Computed values

LaYPd5Ga2 [P4/mmm]; r2SCAN; interband ε2 (3 eV): 9.5; interband ε2 (5 eV): 7.0
Ca5Ni3 [I4/mcm]; PBEsol+DMFT at 600 K with a fixed double counting, paramagnetic; paramagnet's gap by DMFT: 0.0 eV; mass enhancement by DMFT: 1.10; electronic heat capacity coefficient γ by DMFT, per formula unit: 13.4 mJ/(mol K²); largest instantaneous local moment along one axis by DMFT: 0.85 μB; paramagnet's largest lasting local moment along one axis by DMFT: 0.00 μB
Ta2ZrWC3 [R3m]; PET-OMat-S (machine-learned potential); volume: 12.6 Å³ per atom
Zr3Pd5In [P4/nmm]; r2SCAN; density: 9.47 g/cm³; energy above competing phases: 83 meV/atom; cohesive energy: 5.14 eV/atom; states at Fermi level: 0.68 per eV per atom
Li5ReO5 [C2/m]; r2SCAN; largest spin moment within a sphere: 0.79 μB
α-gallium(III) nitride, +4.5% shear strain between [0001] and [1-100]; BEEF-vdW; energy relative to the unstrained cell: 6.622 meV/atom; shear stress: 3.971 GPa
Ca2ScZrSb4 [P2/m]; r2SCAN+rVV10; mean Bader basin volume (Ca): 14.7 Å³; mean Bader basin volume (Sc): 12.3 Å³; mean Bader basin volume (Zr): 16.3 Å³; mean Bader basin volume (Sb): 41.8 Å³
CuZn2Cl6 [C2/c]; r2SCAN+U+rVV10; other spins edge below the valence band top: 0.07 eV; other spins edge above the conduction band bottom: 3.38 eV